Pt3Ga2Si4 in Pmmn, #59; r2SCAN meta-GGA; cell volume V (Z = 2): 293.8 Å³; volume per atom: 16.32 Å³
UB in Cmcm, #63; r2SCAN meta-GGA; cell volume V (Z = 8): 210.9 Å³
Gd2NiZn3 in Pmm2, #25; PET-OMat-S (machine-learned potential); cell volume V: 120.0 Å³; number of atoms in the cell: 6
Zr3Se4Te2 in P-3m1; HSE06+D3(BJ); cell volume V (9 atoms): 226.5 Å³; volume per atom: 25.16 Å³
Ni3PtAu2Cu9 in Cm; PET-OMat-S (machine-learned potential); cell volume V: 388.0 Å³; number of atoms in the cell: 30
indium monosulfide in Pnnm, #58; HSE06 hybrid DFT; cell volume V (Z = 4): 204.1 Å³; volume per atom: 25.51 Å³
Mg5ZnO6 in P-3m1, #164; DFT (PBEsol); cell volume V: 112.8 Å³; number of formula units Z: 1; volume per atom: 9.400 Å³
Ge3S3SeTe2 in P31m, #157; r2SCAN+D3(BJ)-ATM; cell volume V (Z = 1): 211.1 Å³
CaHfN2 in R-3m, #166; HSE06 hybrid DFT; cell volume V (hexagonal axes): 156.0 Å³; number of atoms in the cell: 12
Ba3SrBe2As4 in Cm, #8; r2SCAN meta-GGA; cell volume V: 592.8 Å³; number of formula units Z: 2
Ga3PAs2 in P3m1; DFT (PBEsol); cell volume V (12 atoms): 261.3 Å³
SrPdCd4 in F-43m, #216; MS0; cell volume V (24 atoms): 531.3 Å³
CrVO4-type indium phosphate; DFT (PBEsol); cell volume V (Z = 4): 292.8 Å³
GeSi6C in Pm; DFT-LDA; cell volume V (Z = 1): 136.4 Å³; volume per atom: 17.04 Å³
PdNiGe in P4/nmm, #129; DFT (PBE); cell volume V: 83.47 Å³; number of atoms in the cell: 6
Y4AuZn in P4/mmm, #123; DFT (PBEsol); cell volume V: 152.4 Å³; number of atoms in the cell: 6
Cs2PbO3 in Cmcm, #63; SevenNet-0 (machine-learned potential); cell volume V (Z = 4): 566.9 Å³
LaGdAl2O6 in Pmn21, #31; r2SCAN meta-GGA; cell volume V: 213.0 Å³; number of formula units Z: 2
brookite titanium dioxide; DFT-LDA; cell volume V: 250.0 Å³; number of atoms in the cell: 24
WMoRh2 in Pmmm, #47; vdW-DF2; cell volume V: 63.65 Å³; number of formula units Z: 1; volume per atom: 15.91 Å³
Be5ZnO6 in Cm, #8; MACE-MPA-0 (machine-learned potential); cell volume V (24 atoms): 189.9 Å³; volume per atom: 7.914 Å³
Ca3NiMnO6 in R-3c, #167; DFT (PBEsol) (remark: not the ground state); cell volume V (hexagonal axes, 66 atoms): 740.8 Å³
VWN2 in Pmm2; r2SCAN meta-GGA; cell volume V: 37.73 Å³; number of formula units Z: 1
C3H12AlN in R3m, #160; PET-OMat-S+D3(BJ) (machine-learned potential) (remark: doubtful: it relaxed to a cell whose proportions differ from the given one's by over 8%); cell volume V (hexagonal axes, 51 atoms): 481.3 Å³
TaReSSe3 in P3m1, #156; PBE+D3(BJ); cell volume V: 117.0 Å³; number of atoms in the cell: 6; volume per atom: 19.50 Å³
ordered Ge0.2Si0.8 in I-4m2, #119; GFN1-xTB (tight binding); cell volume V: 448.5 Å³; number of atoms in the cell: 20
InGa5SbAs5 in P3m1, #156; PET-MAD-S 1.6+D3(BJ) (machine-learned potential); cell volume V: 292.1 Å³; number of formula units Z: 1; volume per atom: 24.34 Å³
CsK2Bi in Immm, #71; DFT (PBEsol); cell volume V (Z = 2): 329.1 Å³
LiAlC in F-43m; r2SCAN+D3(BJ); cell volume V (12 atoms): 116.9 Å³
diamond-cubic germanium in Fd-3m, #227; PBE+D3; cell volume V: 189.9 Å³; number of atoms in the cell: 8
Zr5Sn3 in P63/mcm, #193; B3LYP; cell volume V: 372.3 Å³; number of formula units Z: 2; volume per atom: 23.27 Å³
FePt2Ni in P4/mmm, #123; r2SCAN-L; cell volume V: 54.90 Å³; number of atoms in the cell: 4; volume per atom: 13.73 Å³